First-principles data

VRuRhZn (F4̄3m, cubic) by r2SCAN => interband part of Im ε(ω) at a photon energy of 3 eV 27, interband part of Im ε(ω) at a photon energy of 5 eV 8.5
NiPd₃Ge₂ (Ibam, orthorhombic) by r2SCAN => interband part of Im ε(ω) at a photon energy of 0.5 eV 45, interband part of Im ε(ω) at a photon energy of 0.75 eV 45, interband part of Im ε(ω) at a photon energy of 1 eV 34, interband part of Im ε(ω) at a photon energy of 1.25 eV 34, interband part of Im ε(ω) at a photon energy of 1.5 eV 34, interband part of Im ε(ω) at a photon energy of 2 eV 19
Cu₆SnWS₈ (P4̄m2, tetragonal) by r2SCAN => interband part of Im ε(ω) at a photon energy of 0.5 eV 0.63, interband part of Im ε(ω) at a photon energy of 0.75 eV 2.2, interband part of Im ε(ω) at a photon energy of 1 eV 12, interband part of Im ε(ω) at a photon energy of 1.25 eV 15, interband part of Im ε(ω) at a photon energy of 1.5 eV 10, interband part of Im ε(ω) at a photon energy of 2 eV 9.7
Sr₃Mg₅Zn₆ (Immm, orthorhombic) by r2SCAN => interband part of Im ε(ω) at a photon energy of 3 eV 8.6, interband part of Im ε(ω) at a photon energy of 5 eV 2.7
BaMgPdAu (R3m, rhombohedral) by r2SCAN => interband part of Im ε(ω) at a photon energy of 0.5 eV 44, interband part of Im ε(ω) at a photon energy of 0.75 eV 44, interband part of Im ε(ω) at a photon energy of 1 eV 31, interband part of Im ε(ω) at a photon energy of 1.25 eV 22, interband part of Im ε(ω) at a photon energy of 1.5 eV 16, interband part of Im ε(ω) at a photon energy of 2 eV 9.6
SrRuGe3 (P63/mmc) by r2SCAN => interband part of Im ε(ω) at a photon energy of 0.5 eV 9.2, interband part of Im ε(ω) at a photon energy of 0.75 eV 8.5, interband part of Im ε(ω) at a photon energy of 1 eV 14, interband part of Im ε(ω) at a photon energy of 1.25 eV 14, interband part of Im ε(ω) at a photon energy of 1.5 eV 13, interband part of Im ε(ω) at a photon energy of 2 eV 23
La₂MgGa (Cmcm, orthorhombic) by r2SCAN => interband part of Im ε(ω) at a photon energy of 0.5 eV 40, interband part of Im ε(ω) at a photon energy of 0.75 eV 46, interband part of Im ε(ω) at a photon energy of 1 eV 49, interband part of Im ε(ω) at a photon energy of 1.25 eV 37, interband part of Im ε(ω) at a photon energy of 1.5 eV 27, interband part of Im ε(ω) at a photon energy of 2 eV 25
Sc4BBr3Cl2 (C2/m) by r2SCAN => interband part of Im ε(ω) at a photon energy of 0.5 eV 5.3, interband part of Im ε(ω) at a photon energy of 0.75 eV 0.73, interband part of Im ε(ω) at a photon energy of 1 eV 0.62, interband part of Im ε(ω) at a photon energy of 1.25 eV 0.60, interband part of Im ε(ω) at a photon energy of 1.5 eV 2.8, interband part of Im ε(ω) at a photon energy of 2 eV 6.8
IrB₃ (P6̄m2, hexagonal) by r2SCAN => interband part of Im ε(ω) at a photon energy of 3 eV 5.2, interband part of Im ε(ω) at a photon energy of 5 eV 12
KRh₂SbP (I4mm, tetragonal) by r2SCAN => interband part of Im ε(ω) at a photon energy of 3 eV 9.8, interband part of Im ε(ω) at a photon energy of 5 eV 5.7
EuZnGe (P6₃/mmc, hexagonal) by r2SCAN => interband part of Im ε(ω) at a photon energy of 0.5 eV 28, interband part of Im ε(ω) at a photon energy of 0.75 eV 11, interband part of Im ε(ω) at a photon energy of 1 eV 9.0, interband part of Im ε(ω) at a photon energy of 1.25 eV 12, interband part of Im ε(ω) at a photon energy of 1.5 eV 14, interband part of Im ε(ω) at a photon energy of 2 eV 18
HfNi₄Al₃ (P4/mmm, tetragonal) by r2SCAN => interband part of Im ε(ω) at a photon energy of 0.5 eV 40, interband part of Im ε(ω) at a photon energy of 0.75 eV 28, interband part of Im ε(ω) at a photon energy of 1 eV 25, interband part of Im ε(ω) at a photon energy of 1.25 eV 26, interband part of Im ε(ω) at a photon energy of 1.5 eV 14, interband part of Im ε(ω) at a photon energy of 2 eV 11